Calculated properties

DFT (PBEsol) gives CoPt6Fe5 (space group Cmmm) (remark: another spin order may be lower) a magnetic moment of 18.54 μB per formula unit.
r2SCAN meta-GGA gives Ca2CuGa2P3 (space group P-6m2, hexagonal) a total magnetic moment of 0.00 μB per formula unit.
r2SCAN+U gives AlCr6Rh3O24 (space group R3, rhombohedral) a total magnetic moment per formula unit of 0.00 μB.
revTPSS predicts that Co2FeSi (space group Fm-3m) has a total spin moment of 5.59 μB/formula unit.
r2SCAN+U gives BiCuF6 (space group R-3) a magnetic moment of 0.00 μB per formula unit.
r2SCAN meta-GGA predicts that PbTa2O6 (space group Cmm2, orthorhombic) has a net magnetic moment of 0.00 μB/formula unit.
DFT (PBEsol) predicts that cubic spinel MgMn2O4 (space group Fd-3m, cubic) (remark: another spin order may be lower) has a magnetic moment of 7.62 μB per formula unit.
EV93 gives VRuAuZn (space group F-43m, cubic) (remark: another spin order may be lower) a net magnetic moment of 1.60 μB/formula unit.